Compound & Space group & Theory & Result \\
\hline
V$_2$MoB$_6$ & #166 & PBEsol & unit cell volume (hexagonal axes, 27 atoms) 216.7 Å³ \\
Ba$_2$Cu$_6$P$_3$ & #189 & r²SCAN+rVV10 & volume of the conventional unit cell (11 atoms) 215.4 Å³; volume per atom 19.58 Å³ \\
Cu3ScO3 & P2/c & r2SCAN & unit cell volume (56 atoms) 691.0 Å³ \\
W$_5$P$_4$ & #87 & PBE & unit-cell volume 285.8 Å³; number of formula units Z 2 \\